{"compound": "CsLuScCAs", "space_group": "No. 25", "method": "DFT-PBEsol", "volume of the conventional unit cell [Å³]": 150.4, "number of formula units Z": 1}
{"compound": "BaCuN", "space_group": "No. 15", "method": "DFT-r2SCAN", "volume of the conventional unit cell [Å³]": 743.4, "number of atoms in the cell": 36, "volume per atom [Å³]": 20.65}
{"compound": "C54-TiSi2", "method": "PET-MAD-S 1.6 (machine-learned potential)", "volume of the conventional unit cell [Å³]": 332.5, "number of atoms in the cell": 24, "volume per atom [Å³]": 13.85}
{"compound": "Na2W2O7", "space_group": "No. 64", "method": "HSE06+D3", "remark": "D3 may have made this false", "volume of the conventional unit cell [Å³]": 1228, "number of formula units Z": 8}
{"compound": "SrLaMgIn", "space_group": "No. 99", "method": "DFT-r2SCAN", "volume of the conventional unit cell [Å³]": 132.8, "number of atoms in the cell": 4}
{"compound": "black As", "method": "PBE+D3(BJ)", "volume of the conventional unit cell [Å³]": 173.6, "number of atoms in the cell": 8}
{"compound": "Bi6WO12", "space_group": "R-3", "method": "SevenNet-0 (machine-learned potential)", "volume of the conventional unit cell (hexagonal axes) [Å³]": 902.4, "number of formula units Z": 3}
{"compound": "Cs2KSbI6", "space_group": "No. 225", "method": "DFT-PBE", "volume of the conventional unit cell (Z = 4) [Å³]": 2132}
{"compound": "TiSi3O8", "space_group": "No. 10", "method": "DFT-PBEsol", "volume of the conventional unit cell [Å³]": 101.7, "number of formula units Z": 1, "volume per atom [Å³]": 8.476}
{"compound": "FeAlSb", "space_group": "No. 127", "method": "r²SCAN+rVV10", "volume of the conventional unit cell (12 atoms) [Å³]": 210.8}
{"compound": "NbRu2Pt", "space_group": "No. 123", "method": "PET-MAD-S 1.6 (machine-learned potential)", "volume of the conventional unit cell (Z = 1) [Å³]": 59.07}
{"compound": "Cu4Mn5F18", "space_group": "No. 1", "method": "DFT-r2SCAN", "volume of the conventional unit cell [Å³]": 324.5, "number of atoms in the cell": 27}
{"compound": "Ni13Ir8Al2B6", "space_group": "Fm-3m", "method": "DFT-r2SCAN", "volume of the conventional unit cell (Z = 4) [Å³]": 1274}
{"compound": "cubic Laves phase ZrFe2", "method": "r²SCAN+D4", "volume of the conventional unit cell (Z = 8) [Å³]": 355.7}
{"compound": "FeRh4AuGa2", "space_group": "No. 123", "method": "DFT-r2SCAN", "volume of the conventional unit cell [Å³]": 113.2, "number of atoms in the cell": 8}
{"compound": "Na2BaW2O8", "space_group": "R-3", "method": "DFT-r2SCAN", "volume of the conventional unit cell (hexagonal axes) [Å³]": 592.8, "number of formula units Z": 3}
{"compound": "ZrNbN2", "space_group": "P4/mmm", "method": "DFT-PBE", "volume of the conventional unit cell (4 atoms) [Å³]": 45.80}
{"compound": "C3H9ISn", "space_group": "No. 11", "method": "r²SCAN+D3(BJ)", "volume of the conventional unit cell (Z = 2) [Å³]": 378.7, "volume per atom [Å³]": 13.52}
{"compound": "Cs2TlMnF6", "space_group": "No. 139", "method": "DFT-r2SCAN", "volume of the conventional unit cell [Å³]": 390.0, "number of atoms in the cell": 20}
{"compound": "MnAt2", "space_group": "No. 164", "method": "r²SCAN+rVV10", "volume of the conventional unit cell [Å³]": 108.9, "number of formula units Z": 1}
{"compound": "HfYB4", "space_group": "Pmmm", "method": "WC", "volume of the conventional unit cell (6 atoms) [Å³]": 64.50}
{"compound": "Rh2Co3", "space_group": "No. 166", "method": "DFT-r2SCAN", "volume of the conventional unit cell (hexagonal axes) [Å³]": 185.0, "number of formula units Z": 3}
{"compound": "RbAgZrSeS2", "space_group": "P21/m", "method": "DFT-r2SCAN", "volume of the conventional unit cell (12 atoms) [Å³]": 307.3}
{"compound": "MgTaCo2", "space_group": "No. 225", "method": "MS1", "volume of the conventional unit cell [Å³]": 215.8, "number of atoms in the cell": 16}
{"compound": "Mg5O4(OH)2", "space_group": "No. 166", "method": "r²SCAN+rVV10", "volume of the conventional unit cell (hexagonal axes, Z = 3) [Å³]": 336.6}
{"compound": "Y8P4TeSe3", "space_group": "No. 44", "method": "PET-OMat-S (machine-learned potential)", "volume of the conventional unit cell [Å³]": 776.6, "number of atoms in the cell": 32, "volume per atom [Å³]": 24.27}
{"compound": "La2Pd2Pt2Ga3Al3", "space_group": "No. 164", "method": "PET-MAD-S 1.6 (machine-learned potential)", "volume of the conventional unit cell [Å³]": 221.2, "number of formula units Z": 1, "volume per atom [Å³]": 18.43}
{"compound": "MgCdZn2Te4", "space_group": "No. 25", "method": "DFT-PBE", "volume of the conventional unit cell [Å³]": 258.8, "number of formula units Z": 1}
{"compound": "KNa(O2)2", "space_group": "P2/c", "method": "DFT-r2SCAN", "volume of the conventional unit cell [Å³]": 185.6, "number of formula units Z": 2}
{"compound": "Ba3AlN3", "space_group": "No. 176", "method": "PET-OMat-S (machine-learned potential)", "volume of the conventional unit cell [Å³]": 333.2, "number of atoms in the cell": 14}
{"compound": "MgAu2Ga", "space_group": "P63/mmc", "method": "DFT-PBEsol", "volume of the conventional unit cell (8 atoms) [Å³]": 142.8, "volume per atom [Å³]": 17.85}
{"compound": "LiRhPtBi", "space_group": "No. 216", "method": "DFT-PBEsol", "volume of the conventional unit cell [Å³]": 261.5, "number of formula units Z": 4}